Computed values

CCo2PaSi in Cmcm
functional: DFT-r2SCAN
ΔE_hull: 31 meV atom⁻¹
cohesive energy: 6.11 eV atom⁻¹
DOS at the Fermi level: 0.61 per eV per atom
γ_bare: 7.15 mJ/(mol K²)
theoretical density: 9.86 g cm⁻³
E_form (SOC): -0.502 eV atom⁻¹

YZn3Zr2 in P4/mmm
functional: DFT-r2SCAN
ΔE_hull: 23 meV atom⁻¹
cohesive energy: 3.64 eV atom⁻¹
DOS at the Fermi level: 0.58 per eV per atom
γ_bare: 8.16 mJ/(mol K²)
theoretical density: 6.60 g cm⁻³

ErHg in Pm-3m
functional: DFT-r2SCAN
remark: 4f levels left out
ΔE_hull: 0.0 meV atom⁻¹
DOS at the Fermi level: 0.61 per eV per atom
γ_bare: 2.86 mJ/(mol K²)
theoretical density: 12.51 g cm⁻³
E_form (SOC): -0.612 eV atom⁻¹

F6SnTi in P1
functional: a learned potential, harmonic, on a structure that the potential relaxed and DFT didn't
first phononic band gap edge ratio from a machine-learned interatomic potential (upper/lower, 1 when there is no gap): 1.16
zero-point energy from a machine-learned potential: 50.7 meV atom⁻¹
vibrational entropy at 298 K by a learned potential: 220.8 J/(mol K)

ErS3Sc in Pnma
functional: DFT-r2SCAN
Cv (T = 50 K): 28.0 J/(mol K)
Cv (T = 100 K): 65.5 J/(mol K)
Cv (T = 200 K): 102.0 J/(mol K)
Cv (T = 298 K): 113.5 J/(mol K)
Cv (T = 600 K): 121.5 J/(mol K)
Cv (T = 1000 K): 123.5 J/(mol K)

TiVGaC in P-3m1
functional: PBEsol+DMFT at 600 K with a fixed double counting
spectral weight on magnetic ions normalised to the total at the poorer edge of the DMFT energy gap, assigned 0 if there is no gap or a broad band sets it: 0.00 %
electronic heat capacity coefficient by DMFT: 4 mJ/(mol K²)

Y5IrGe2 in Pnma
functional: DFT-r2SCAN
ΔE_hull: 10 meV atom⁻¹
cohesive energy: 5.32 eV atom⁻¹
DOS at the Fermi level: 0.73 per eV per atom
γ_bare: 13.84 mJ/(mol K²)
theoretical density: 6.50 g cm⁻³
E_form (SOC): -0.885 eV atom⁻¹

glassy TaNi (atomic ratio Ta:Ni = 80:20)
functional: DFT-r2SCAN
remark: a learned potential made the glass; some cells are partly ordered
DOS at the Fermi level: 0.83 per eV per atom
band-structure Sommerfeld coefficient γ_band: 2.4 ×10⁻⁴ k_B/K per atom

HfN6Ti5 in C2/m
functional: DFT-r2SCAN
ΔE_hull: 21 meV atom⁻¹
cohesive energy: 6.79 eV atom⁻¹
DOS at the Fermi level: 0.41 per eV per atom
γ_bare: 11.5 mJ/(mol K²)
theoretical density: 7.03 g cm⁻³
E_form (SOC): -1.917 eV atom⁻¹

GeRhRuTa in I-4m2
functional: DFT-r2SCAN
ΔE_hull: 50 meV atom⁻¹
cohesive energy: 6.37 eV atom⁻¹
DOS at the Fermi level: 0.21 per eV per atom
γ_bare: 1.92 mJ/(mol K²)
theoretical density: 12.93 g cm⁻³
E_form (SOC): -0.482 eV atom⁻¹

AsCuV in P4/nmm
functional: PBEsol+DMFT
Sommerfeld coefficient γ: 5.940 mJ/(mol K²)

KRu2O8 in C2/m
functional: DFT-r2SCAN
ΔE_hull: 57 meV atom⁻¹
cohesive energy: 4.24 eV atom⁻¹
DOS at the Fermi level: 0.59 per eV per atom
γ_bare: 15.3 mJ/(mol K²)
theoretical density: 3.28 g cm⁻³